DFT results

1. V2NaO4F in #59: HSE06 conventional cell volume (Z = 2) 208.3 Å³
2. intermetallic Mn2Ni3Au3 in #47: SOGGA11 conventional cell volume 116.4 Å³, number of atoms in the cell 8
3. Cd7S4Se3 in #44: PET-MAD-S 1.6 (machine-learned potential) conventional cell volume 749.8 Å³, number of formula units Z 2
4. InGaSeTe in Fmmm: PET-OMat-S (machine-learned potential) conventional cell volume 939.7 Å³, number of atoms in the cell 32, volume per atom 29.36 Å³
5. Zr6SiBr8Cl4 in P-1: r²SCAN conventional cell volume 519.6 Å³, number of formula units Z 1
6. strontium silver gold oxide Sr2AgAuO4 in #12: SevenNet-l3i5 (machine-learned potential) conventional cell volume 260.9 Å³, number of atoms in the cell 16
7. intermetallic Ti2MoPt in #225: rev-vdW-DF2 conventional cell volume (Z = 4) 245.1 Å³, volume per atom 15.32 Å³
8. HgBaF2Cl2 in #166: PET-MAD-S 1.6+D3(BJ) (machine-learned potential) conventional cell volume (hexagonal axes) 457.1 Å³, number of formula units Z 3